Calculated properties

With v2-sregTM, we obtain for the (110) surface of HfNb2CN2 (I4mm) (6.7 Å film) a work function of 2.96 eV. With vdW-DF2, we obtain for a (11-20)-oriented surface of rhombohedral Sc$_{2}$SiSe (R-3m) (thickness t = 5.7 Å) a work function of 3.88 eV. Calculations on a (001) slab of BaIrAs$_{2}$ (thickness t ≈ 11 Å (ordered-cell indices), Co substitution at the outermost Ir sites) with PBEsol yield a work function of 3.30 eV. Calculations on a (0 0 1)-oriented surface of tetragonal CaSc$_{4}$Rh$_{5}$ (P4/mmm) with r2SCAN yield a work function of 2.34 eV. With HISS, we obtain for the (110) surface of FePt4Pd (P4/mmm) (5.8 Å film) (remark: doubtful) a work function of 5.17 eV. Experimentally, CuO (C2/c) has a work function of 5.34 eV (photoelectric threshold of semiconductor, surface possibly not fully clean). With r2SCAN, we obtain for the (201) surface of CuO (P42/mmc) (ending in O over Cu) a work function of 5.79 eV. Calculations on a (1 1 0)-oriented surface of tetragonal Y$_{3}$PdCu$_{2}$ (P4/mmm) (thickness t = 9.7 Å) with PBEsol yield a work function of 3.26 eV. Calculations on a (0001)-oriented surface of hexagonal HfPdGa (P-62c) (terminated by half a plane of Pd, with 3 Ga beneath) with r2SCAN yield a work function of 4.55 eV.